Calculated properties

| crystal | symmetry | system | theory | result |
|---|---|---|---|---|
| calcium nickel boride Ca2Ni5B4 | C2/m | - | r2SCAN meta-GGA | smallest boron–boron separation d_min 1.66 Å; shortest Ni–B bond length 1.99 Å; shortest Ca–B bond length 2.78 Å |
| stannite HgCu2SiTe4 | - | P_{Si} center | HSE06 hybrid DFT | trap level E_t − E_v (+/0) 0.65 eV |
| Ti3Mn5Ca7SrO22 | P1 | - | r²SCAN+U | mean Sr Bader volume 15.5 Å3; mean Ca Bader volume 11.7 Å3; mean Mn Bader volume 8.4 Å3; mean Ti Bader volume 7.2 Å3; mean O Bader volume 13.0 Å3 |
| C26H34N4 | P-1 | - | r²SCAN+rVV10 | mean C Bader volume 9.0 Å3; mean H Bader volume 6.4 Å3; mean N Bader volume 11.7 Å3 |
| Fe2Y3B2N3 | I4/mmm | - | r2SCAN meta-GGA | shortest B–N bond length 1.47 Å; shortest Fe–B bond length 2.18 Å; shortest Y–N bond length 2.35 Å |
| scandium palladium silicide ScPdSi | P31m | Y_{Sc} center, 1 in every 9 substituted | GAM | near-Fermi-level density of states (DOS, window half-width ≈ 0.4 eV) 0.571 states/eV per atom |
| beryllium lead antimonide BePbSb2 | I-42d | +2% biaxial strain in (100), no Poisson relaxation | PET-OMAD-S (machine-learned potential) | softest optical mode frequency at q = 0 (negative if unstable) 46.67 cm^-1 |
| PtTeCl2 | P2_1/m | - | r²SCAN+rVV10 | Te-site V_zz 62.5 ×10²¹ V/m²; (V_xx − V_yy)/V_zz at the Te site 0.53 |
| AcYO2S | P4mm | - | r2SCAN meta-GGA | mean atomic volume 21.5 Å3/atom |
| strontium tungsten nitride SrWN3 | C2/m | (110)-oriented surface | r2SCAN meta-GGA | specific surface energy 0.97 J/m^2 |
| Ti-W-Ir compound Ti4WIr | P-3m1 | - | r2SCAN meta-GGA | unscreened free-electron (Drude) plasma energy 3.52 eV; minimum unscreened ħω_p over polarizations 3.39 eV; lowest plasmon energy 13.66 eV; quasi-static Q_LSPR (−ε_1/ε_2) at 633 nm 0.00; α_s (opaque sample) 40 %; VLT (10 nm film) 17 % |
| Sb8Se3S9 | P-1 | Se on Sb's site, site 2i at 0.36 0.17 0.47, in the growth that favours it most | r²SCAN+rVV10 with HSE06 band edges | defect formation energy of the +1 charge state for E_F at the valence band edge 0.24 eV; defect formation energy of the -1 charge state for E_F at the valence band edge 1.31 eV |